Simulation summary

Calculations on tetragonal AgAlCl4 (silver tetrachloroaluminate) (space group I-4) with r²SCAN+rVV10 yield a K_0 of 13 GPa. Calculations on trigonal Cl7TeTi3 (space group P3m1) with r²SCAN+U+rVV10 yield a K_0 of 16 GPa. Calculations on Na2Ba2UO2S4 (space group P-1) with r2SCAN meta-GGA yield a K_0 of 43 GPa. With r2SCAN meta-GGA, we obtain for tetragonal CrVW2 (space group P4/mmm) a K_0 of 281 GPa. With GGA-PBEsol, we obtain for BaMg2AgIn (space group I4mm) a K_0 of 39 GPa. Calculations on W2Se3S (space group P63/mmc) with r²SCAN+rVV10 yield a K_0 of 53 GPa. Calculations on cubic AlCuRhTi (space group F-43m) with r2SCAN meta-GGA yield a K_0 of 179 GPa. Calculations on δ-Ga3Ni5 with r2SCAN meta-GGA yield a K_0 of 188 GPa.